{"formula": "digallium pentatelluride", "sg": "Cc", "xc": "HSE", "calculated monolayer energy gap [eV]": 1.53}